1. RuRh2Si4 (space group No. 88): r2SCAN total magnetic moment per atom 0.00 μB per atom
2. Hg3In2S6 (space group No. 146): r2SCAN+rVV10 shifted to the HSE06 gap calculated absorption edge offset above E_g 0.03 eV, lowest photon energy with direct absorption coefficient α_dir ≥ 10 μm⁻¹ 2.94 eV, 589 nm absorption coefficient due to k-conserving transitions 6.0 per μm, ideal solar cell efficiency for a 0.5 μm thick absorber with direct absorption only 30.2 %
3. a-SiO2/gallium oxide/a-HfO2 heterostructure: r2SCAN (remark: a learned potential made the glass) shift in threshold voltage 0.137 V, increase in stack thickness 2.05 Å, energy difference ΔE per cation relative to the parent oxide crystal 0.316 eV
4. Ba2UNbO6 (space group No. 12): r2SCAN+U U spin moment magnitude (with SOC) 1.60 μB, Nb spin moment magnitude (with SOC) 0.42 μB, total m_s (with SOC) 2.89 μB per formula unit
5. Mn3FePt12 (space group No. 123): r2SCAN bulk modulus B 233 GPa
6. C15H10O6Zn (space group No. 13): r2SCAN+rVV10 bulk modulus 18.0 GPa
7. Ba2NiPt4Ge3 (space group P-4m2): r2SCAN volumetric mass density 10.8 g/cm^3
8. ordered ScGa0.5Al1.5 (space group No. 25): r2SCAN ε″ (interband, 0.5 eV) 23, ε″ (interband, 0.75 eV) 26, ε″ (interband, 1 eV) 29, ε″ (interband, 1.25 eV) 28, ε″ (interband, 1.5 eV) 28, ε″ (interband, 2 eV) 19
9. film of Pd(110) [Fm-3m] on Mo2C(101) [Pbcn]: r2SCAN+rVV10 W_sep 4.53 J m⁻², shortest nearest-neighbour distance across the interface 2.16 Å, Φ(Pd) − Φ(Mo2C) 0.843 eV
10. Eu(H2PO4)2 (space group No. 1): r2SCAN+rVV10 average QTAIM atomic volume of Eu 18.2 Å^3, average QTAIM atomic volume of H 1.4 Å^3, average QTAIM atomic volume of P 2.8 Å^3, average QTAIM atomic volume of O 15.9 Å^3
11. TaLaNbOx glass (Ta:La:Nb = 51:34:15): r2SCAN with HSE06's shift (remark: a learned potential made the glass) calculated Tauc-plot optical bandgap 4.589 eV, refractive index n at λ = 633 nm 2.101
12. CaSn2S3 (space group I4/mmm): vdW-DF3-opt2 G_VRH 30.85 GPa, polycrystalline Young's modulus (Hill) 78.64 GPa, elastic constant C11 104.9 GPa, elastic constant C12 55.40 GPa, elastic constant C13 16.59 GPa, elastic constant C33 136.6 GPa
13. ZnO (space group R3m): r2SCAN clamped-ion dielectric permittivity ε(∞) 4.44, lattice contribution to the permittivity ε_latt 4.74, refractive index 2.11, birefringence 0.007, reflectance R (hν < E_g) 0.127, electronic part of the polarisability (α_el) 3.01 Å³ per formula unit [expt.: ZnO (P63mc): electronic permittivity 3.72; ZnO (zincite, P63mc): refractive index 2.008 (at 589 nm), size of the birefringence 0.016 (at 589 nm, natural crystal, 99.63% ZnO)]
14. film of Ba3P14(010) [P2_1/c] on SnO2(110) [P4_2/mnm]: r2SCAN+rVV10 W_sep 1.26 J m⁻², shortest nearest-neighbour distance across the interface 2.51 Å, interface dipole (ID) -1.13 eV
15. NaZnVO4 (space group I-4): r2SCAN minimum V–O interatomic distance 1.71 Å, minimum Zn–O interatomic distance 1.94 Å, minimum Na–O interatomic distance 2.34 Å
16. Tl5CuO2Te (space group P4/mmm): PBEsol lowest Γ-point phonon frequency excluding acoustic modes (imaginary reported as negative) -137.8 1/cm
17. BaZn2(AsO4)2 (space group No. 14), As vacancy defect (VAs): HSE06 trap level E_t − E_v (2+/+) 1.84 eV, trap depth E_c − E_t (2+/+) 3.35 eV, trap level E_t − E_v (+/0) 2.46 eV, trap depth E_c − E_t (+/0) 2.73 eV, trap level E_t − E_v (0/-) 2.86 eV, trap depth E_c − E_t (0/-) 2.33 eV
18. YMgNi (space group No. 12): r2SCAN real part of the dielectric function at 633 nm -7.3, Im(ε) at 633 nm 15
19. AsN2F5 (space group No. 71): PET-MAD-S 1.6+D3(BJ) (machine-learned potential) formation energy from the elements -1.66 eV per atom
20. KMgTiCl6 (space group C2/c): r2SCAN+U+rVV10 energy above the ground-state hull 3 meV per atom, volumetric mass density 2.25 g/cm^3
21. Y2MgTiN (space group No. 123): r2SCAN principal EFG component V_zz at the Ti site -12.9 ×10²¹ V/m², asymmetry parameter of the electric field gradient at Ti 0.04, modulus of the titanium nuclear quadrupole coupling e²Qq/h 77.0 MHz, Ti NQR frequency ν_NQR (highest line) 16.5 MHz, principal EFG component V_zz at the N site -3.45 ×10²¹ V/m², asymmetry parameter of the electric field gradient at N 0.01
22. Sr2ZnTe2F2 (space group No. 115), +2.4% biaxial strain in the (100) plane: PBEsol lowest Γ-point phonon frequency excluding acoustic modes (imaginary reported as negative) 58.68 1/cm, orientationally averaged electronic relative permittivity ε_r,∞ 5.796, directionally averaged long-wavelength refractive index 2.408
23. FeTiTe (space group F-43m): r2SCAN energy above the ground-state hull 150 meV per atom, cohesive energy (E_coh) 4.28 eV per atom, volumetric mass density 7.70 g/cm^3, formation energy with SOC -0.399 eV per atom
24. CsTl(HF2)2 (space group I422): r2SCAN formation energy from the elements -2.11 eV per atom
25. Rh2RuAl4 (space group R3m): MVS (remark: doubtful: the average over energy may be far from the value at the Fermi level itself, and can even change the other way) N(E) within ~0.2 eV of E_F 0.578 states/eV per atom
26. Ti2CSb2(0001) slab (space group No. 164), slab: large: r2SCAN E_ads(F) from r2SCAN 0.98 eV
27. TaPd2Al (space group No. 123), -1% biaxial strain in the (001) plane: PBEsol+DMFT largest paramagnetic-state d-shell local moment at long times 0.017 μB, highest instantaneous on-site magnetic moment of the d electrons 0.745 μB, ratio of the quasiparticle effective mass to the band mass 1.011
28. TaV2Mo6 (space group No. 2): r2SCAN width of the hyperbolic region 0.00 eV, mean interband ε″ (800–2500 nm) 41
29. Ba2LaTaO6 (space group C2/m), Ta vacancy: r2SCAN with HSE06 band edges (remark: further charges may be stable) number of unpaired electrons in the +3 charge state 0.00, number of unpaired electrons in the +2 charge state 1, number of unpaired electrons in the -1 charge state 0.00, number of unpaired electrons in the -3 charge state 0.00, number of unpaired electrons in the -4 charge state 1, number of unpaired electrons in the -5 charge state 0.00
30. SrTiO glass (atomic ratio Sr:Ti:O = 20:20:60), Cl replacing O (ClO): HSE06 (remark: this method failed its lab check; a learned potential made the glass) SD of the (+1/0) level above E_V over sites 0.15 eV
31. UHfS4 (space group No. 74): r2SCAN+rVV10 6d orbital population per U atom (occupied states) 2.3, 5f orbital population per U atom (occupied states) 2.9, centroid of the occupied U 5f PDOS (E_F = 0) -1.16 eV, 5d orbital population per Hf atom (occupied states) 2.6, 3p orbital population per S atom (occupied states) 4.5, centroid of the occupied S 3p PDOS (E_F = 0) -3.30 eV
32. K4HClBr2 (space group P2/m): HSE06+BSE binding energy of the lowest zero-momentum exciton 1.567 eV, excitation energy of the lowest-lying bright excitonic state 3.474 eV, index of refraction at 589 nm (excitons included) 1.851